{"formula": "GeSiN2O", "sg": "P21", "xc": "PET-OMAD-S (machine-learned potential)", "volume of the conventional unit cell (Z = 2) [Å³]": 128.9}
{"formula": "Pb3Bi2Te6", "sg": "C2/m", "xc": "r²SCAN+rVV10", "volume of the conventional unit cell [Å³]": 777.3, "number of atoms in the cell": 22}
{"formula": "Li3Ag2Cu", "sg": "#38", "xc": "MACE-MPA-0 (machine-learned potential)", "volume of the conventional unit cell [Å³]": 189.6, "number of atoms in the cell": 12}
{"formula": "Hf3SnO8", "sg": "P4/mmm", "xc": "PBE", "volume of the conventional unit cell (Z = 1) [Å³]": 132.1, "volume per atom [Å³]": 11.00}
{"formula": "Cu2InGaTe4", "sg": "#82", "xc": "PET-OMat-S (machine-learned potential)", "volume of the conventional unit cell [Å³]": 474.8, "number of atoms in the cell": 16}
{"formula": "downeyite (SeO2)", "xc": "r²SCAN+D4", "volume of the conventional unit cell [Å³]": 351.6, "number of formula units Z": 8}
{"formula": "RbKO2", "sg": "#15", "xc": "PET-MAD-S 1.6+D3(BJ) (machine-learned potential)", "volume of the conventional unit cell [Å³]": 320.0, "number of atoms in the cell": 16}
{"formula": "NaGaSe2S", "sg": "Cm", "xc": "PET-OMAD-S (machine-learned potential)", "volume of the conventional unit cell (Z = 2) [Å³]": 231.8, "volume per atom [Å³]": 23.18}
{"formula": "NaCl-type NaI", "xc": "r2SCAN", "volume of the conventional unit cell [Å³]": 269.3, "number of formula units Z": 4}
{"formula": "β′-MoO3", "xc": "r²SCAN+U", "volume of the conventional unit cell (32 atoms) [Å³]": 428.2, "volume per atom [Å³]": 13.38}
{"formula": "TiNbSe4", "sg": "#160", "xc": "r²SCAN+rVV10", "volume of the conventional unit cell (hexagonal axes) [Å³]": 400.0, "number of formula units Z": 3}
{"formula": "Ra2TlTaO6", "sg": "#225", "xc": "HSE06", "volume of the conventional unit cell (Z = 4) [Å³]": 611.3, "volume per atom [Å³]": 15.28}
{"formula": "NiO", "sg": "#225", "xc": "HSEsol", "volume of the conventional unit cell [Å³]": 70.32, "number of formula units Z": 4}
{"formula": "orthorhombic V2O5", "sg": "#59", "xc": "r²SCAN+rVV10", "volume of the conventional unit cell (Z = 2) [Å³]": 172.6}
{"formula": "Ag2Al2Se3S", "sg": "#5", "xc": "LDA", "volume of the conventional unit cell [Å³]": 359.7, "number of formula units Z": 2}
{"formula": "Mo2Te3", "sg": "#63", "xc": "r²SCAN+rVV10", "volume of the conventional unit cell [Å³]": 3042, "number of formula units Z": 24}
{"formula": "zinc-blende SnC", "sg": "#216", "xc": "LDA", "volume of the conventional unit cell [Å³]": 123.7, "number of atoms in the cell": 8}
{"formula": "InPS4", "sg": "#82", "xc": "r²SCAN+D3", "volume of the conventional unit cell [Å³]": 288.5, "number of atoms in the cell": 12}
{"formula": "RuRhIn2", "sg": "P4/mmm", "xc": "r2SCAN", "volume of the conventional unit cell [Å³]": 65.56, "number of atoms in the cell": 4, "volume per atom [Å³]": 16.39}
{"formula": "Al2V2O7", "sg": "#15", "xc": "MACE-MPA-0 (machine-learned potential)", "volume of the conventional unit cell (44 atoms) [Å³]": 518.2}
{"formula": "Ge4SSeTe2", "sg": "#160", "xc": "MACE-MPA-0 (machine-learned potential)", "volume of the conventional unit cell (hexagonal axes) [Å³]": 605.2, "number of atoms in the cell": 24}
{"formula": "Mg6Se4TeS", "sg": "#8", "xc": "PBEsol+D3(BJ)", "volume of the conventional unit cell (24 atoms) [Å³]": 630.0}
{"formula": "Ni3Fe6TeO15", "sg": "R32", "xc": "r²SCAN+U", "volume of the conventional unit cell (hexagonal axes, Z = 6) [Å³]": 1540, "volume per atom [Å³]": 10.27}
{"formula": "Al3V3P8", "sg": "P-6", "xc": "PBEsol", "volume of the conventional unit cell [Å³]": 272.6, "number of atoms in the cell": 14}
{"formula": "WSb2O6", "sg": "#4", "xc": "r2SCAN", "volume of the conventional unit cell (Z = 2) [Å³]": 256.7}
{"formula": "Pb2MnTcO6", "sg": "#225", "xc": "r²SCAN+rVV10", "volume of the conventional unit cell [Å³]": 472.0, "number of formula units Z": 4}
{"formula": "RbMgZrSe3", "sg": "#11", "xc": "r²SCAN+rVV10", "volume of the conventional unit cell [Å³]": 338.5, "number of atoms in the cell": 12}
{"formula": "Cu2Hg2AsI3", "sg": "#115", "xc": "HSE06", "volume of the conventional unit cell (Z = 1) [Å³]": 253.7}
{"formula": "MoO2", "sg": "#194", "xc": "HSE06+D3", "volume of the conventional unit cell (Z = 2) [Å³]": 65.04, "volume per atom [Å³]": 10.84}
{"formula": "NaGaAlF7", "sg": "Imma", "xc": "r2SCAN", "volume of the conventional unit cell [Å³]": 503.2, "number of atoms in the cell": 40, "volume per atom [Å³]": 12.58}
{"formula": "Hf4C2AsSe", "sg": "P-6m2", "xc": "PET-OMAD-S (machine-learned potential)", "volume of the conventional unit cell (8 atoms) [Å³]": 123.6}
{"formula": "LuPtBi", "sg": "#131", "xc": "PET-OMAD-S (machine-learned potential)", "volume of the conventional unit cell (6 atoms) [Å³]": 148.2}